Formula & Space group & Case & Theory & Remark & Surface energy [J/m2] \\
\hline
Sr$_{5}$Ti$_{2}$N$_{6}$ & C2/c & (111) facet & r2SCAN & - & 1.00 \\
B3O2F5 & Cc & (021) surface & r2SCAN & - & 0.13 \\
SrHg2 & P6/mmm & (10-11) surface & r2SCAN+rVV10 & - & 0.69 \\
Na$_{4}$Sn$_{2}$Bi$_{5}$ & P2/m & (20-1) facet & r2SCAN+rVV10 & perhaps lowered by a distortion & 0.31 \\